DFT results

AlSiGe2C3N (Pm) was studied in GGA-PBEsol, where its ΔH_f equals -0.15 eV per atom.
Within r2SCAN+rVV10, C10H7Cu3I2N2S (C2/m) is found to have a bulk modulus B of 19 GPa.
Within r2SCAN+D3(BJ), Al2 C6 Cl10 N2 Te4 (P-1) is found to have a V/N of 24.8 Å³ per atom.
Within r2SCAN meta-GGA, an O1 Sr1(21-30) slab (P6_3/mmc) is found to have an E_surf of 1.01 J m⁻².
Co3 Cu1 S8 Sn2 (Imm2) was studied in r2SCAN meta-GGA, where its bulk modulus of elasticity equals 89.9 GPa.
As1 Au1 Ca2 (Fm-3m) was studied in r2SCAN meta-GGA, where its mean longitudinal optical phonon energy equals 22 meV.
Within r2SCAN meta-GGA, Mg3ZnSn2 (Ibam) is found to have a C11 of 77.9 GPa, a C12 of 38.2 GPa, a C13 of 48.0 GPa, a C22 of 87.8 GPa, a C23 of 28.4 GPa and a C33 of 53.9 GPa.
Within r2SCAN+rVV10, LiGe3SbTe5 (R3m) is found to have a V/N of 27.4 Å³ per atom.
Interstitial Ge in scheelite HfGeO4 was studied in DD-RSH-CAM, where its ZPL energy for hole capture by the +1 charge state equals 4.94 eV, its relaxation energy E_rel (hole capture, initial charge +1) equals 1.22 eV, its emission maximum assuming radiative hole capture by a center of charge +1 equals 3.72 eV and its free-to-bound emission linewidth at 300 K (hole capture in charge state +1) equals 0.78 eV.
La2Y3LuO9 (P3m1) was studied in HSE06 hybrid DFT, where its a-axis lattice constant equals 3.731 Å, its unit cell dimension c equals 17.80 Å, its volumetric mass density equals 6.682 g/cc, its average nearest-neighbour interatomic distance equals 2.311 Å, its minimum first-shell distance around O equals 2.219 Å and its longest O–neighbour distance in the first coordination sphere equals 3.169 Å.
Within r2SCAN+rVV10, an Au1 Ga5 Te8(100) slab (C2) (terminated by a half-occupied layer of Te, with Ga beneath, from the bulk band edges) is found to have a surface ionization energy of 4.97 eV.
Within r2SCAN meta-GGA, In3 Pt4 Sr2 (Cmce) is found to have an interband contribution to ε_2 at 3 eV of 9.6 and an interband contribution to ε_2 at 5 eV of 5.5.
Within r2SCAN meta-GGA, Nb1 Rh2 V5 (P-4m2) is found to have an interband contribution to ε_2 at 3 eV of 17 and an interband contribution to ε_2 at 5 eV of 11.
Within r2SCAN with HSE06 band edges, an O vacancy in O6 Pb2 Ti1 Zr1 (P4mm) (Wyckoff position 4d (0.26, 0.26, 0.35)) (remark: further charges may be stable) is found to have a trap level E_t − E_v (2+/+) of 2.92 eV and a trap depth E_c − E_t (2+/+) of 0.55 eV.
Within r2SCAN+U shifted to the HSE06 gap, Ni2 O6 W1 Zn1 (R3) is found to have a long-wavelength refractive index of 2.21, an ε_∞ of 4.89, a real refractive index (589 nm) of 2.29, a birefringence in the long-wavelength limit of 0.077, a 589 nm birefringence of 0.086 and a ν_d of 19.
Within r2SCAN meta-GGA, C1 Nd5 Si3 (P6_3/mcm) is found to have an interband contribution to ε_2 at 0.5 eV of 30, an interband contribution to ε_2 at 0.75 eV of 27, an interband contribution to ε_2 at 1 eV of 26, an interband contribution to ε_2 at 1.25 eV of 17, an interband contribution to ε_2 at 1.5 eV of 16 and an interband contribution to ε_2 at 2 eV of 15.
a-HfSiO4 covered by crystalline Ir3Al, interfacial oxygen 4.5 nm⁻² was studied in r2SCAN meta-GGA (remark: a learned potential made the glass; this method failed its lab check), where its effective gate work function φ_m,eff equals 5.296 eV.
Ca2 Ge3 Pt5 (Ibam) was studied in r2SCAN meta-GGA, where its ρ × λ (worst axis) equals 23.2 ×10⁻¹⁶ Ω m².
Within r2SCAN meta-GGA, Ce1 Pa1 S4 (I4_1/amd) is found to have an average Bader charge of Ce of 1.93 e, an average Bader charge of Pa of 2.38 e and an average Bader charge of S of -1.08 e.
a Ba1 Cu2 Se4 Sn1(100) slab (Ama2) was studied in HSE06, as a correction to r2SCAN+rVV10 (remark: about 1.1 eV more on a face of like energy), where its surface ionisation energy (IE) of the most stable crystal face calculated with HSE06 equals 4.17 eV and its surface EA (HSE06) equals 2.42 eV.
Within HSE06+D3, Ba1 Ga1 Hg1 Li1 Po4 (I-4) is found to have a V/N of 32.6 Å³ per atom.
Within r2SCAN+rVV10, Ba3 Mn1 Np1 S6 (R-3c) is found to have an electric field gradient V_zz at Ba of 4.93 ×10²¹ V/m², a η of the EFG at Ba of 0.09, a magnitude of C_Q(Ba) of 28.2 MHz, a highest pure quadrupole resonance frequency of barium of 14.1 MHz, an electric field gradient V_zz at Mn of -0.29 ×10²¹ V/m² and a η of the EFG at Mn of 0.02.
N-type carriers in In1 Mo3 Se3 (P6_3/m) was studied in HSE06 + spin-orbit coupling, where its thermoelectric power (TEP) at 300 K with doping of 1e+20 per cubic centimetre equals -27 uV/K and its thermoelectric power (TEP) at 300 K with doping of 1e+21 per cubic centimetre equals -16 uV/K.
Within r2SCAN+rVV10, tetragonal NbP (103) on top of orthorhombic ThSe2 (001) is found to have a d_min (film–substrate) of 2.66 Å and an interface dipole of 0.318 eV.